Computed values

- monoclinic ordered ZnSnAs₁.₅P₀.₅ (space group C2, no. 5), C_P center: r2SCAN+rVV10 with HSE06 band edges transition level above valence band (0/-1) 0.02 eV, transition level below conduction band (0/-1) 0.95 eV
- SbO2H5Cl6 (space group C2/c): r2SCAN+rVV10 elastic constant (C11) 22.0 GPa, elastic constant (C12) 12.7 GPa, elastic constant (C13) 7.8 GPa, elastic constant (C22) 20.6 GPa, elastic constant (C23) 5.9 GPa, elastic constant (C33) 23.7 GPa
- orthorhombic Hf₂O₆PbSr (space group Imm2, no. 44), biaxially strained by -1.5% in the (100) plane: HSE calculated band gap 4.71 eV
- cubic AmO₈Sr₆ (space group Fm3̄m, no. 225): r²SCAN mean Bader basin volume (Sr) 17.6 Å³, mean Bader basin volume (Am) 15.7 Å³, mean Bader basin volume (O) 18.2 Å³
- monoclinic B₂La₅N₆ (space group C2/m, no. 12): r²SCAN unscreened plasma energy of free electrons 1.91 eV, least unscreened plasma energy over polarisations 1.11 eV, lowest plasmon 0.85 eV, interband onset 0.97 eV, width of clear window above plasmon 0.11 eV, sunlight absorbed by an opaque piece 74 %
- tetragonal AlMnSi (space group I4mm, no. 107), Hᵢ center, optimal growth conditions for forming the defect: r2SCAN with HSE06 band edges formation energy with Fermi level in mid gap 1.44 eV
- monoclinic Ag₂SiTe₃ (space group Cc, no. 9), p-type conduction: HSE06 + SOC Seebeck coefficient at 600 K (doping 1e+18 per cm³) 556 μV/K, Seebeck coefficient at 600 K (doping 1e+19 per cm³) 362 μV/K, Seebeck coefficient at 600 K (doping 1e+20 per cm³) 194 μV/K, Seebeck coefficient at 600 K (doping 1e+21 per cm³) 78 μV/K
- Sc2WO6 (space group P42/mnm): r²SCAN vibrational free energy (50 K) 70 meV/atom, vibrational free energy (100 K) 69 meV/atom, vibrational free energy (200 K) 61 meV/atom, vibrational free energy (298 K) 47 meV/atom, vibrational free energy (600 K) -34 meV/atom, vibrational free energy (1000 K) -195 meV/atom
- trigonal ordered Mg₀.₅Cd₀.₅Te (space group P3m1, no. 156): HSE06 + SOC undoped conductivity over relaxation time (900 K) 0.0011 ×10¹⁸ per Ω m s
- ScAg2In (space group P63/mmc): r²SCAN states at the Fermi level per eV per atom of its element (Sc 3d) 1.38, states at the Fermi level per eV per atom of its element (Ag 4d) 0.071, states at the Fermi level per eV per atom of its element (In 5s) 0.022, states at the Fermi level per eV per atom of its element (In 5p) 0.55
- monoclinic Cu₂GaSSe₂ (space group Cc, no. 9): r²SCAN (remark: metallic, and in good metals electrons carry most of the heat) bulk over shear modulus 2.87, longitudinal sound speed 4.59 km/s, transverse sound speed 2.24 km/s, mean sound speed 2.52 km/s, Debye temperature 275 K, minimum lattice thermal conductivity 0.68 W/(m K)
- monoclinic AuBa₂Rh (space group P2₁/m, no. 11): r²SCAN plasma frequency 1.54 eV, rms Fermi velocity 4.13 ×10⁵ m/s, resistivity times mean free path 91.0 ×10⁻¹⁶ Ω m², lowest plasma frequency 1.16 eV, highest plasma frequency 2.04 eV, resistivity times mean free path along best axis 53.4 ×10⁻¹⁶ Ω m²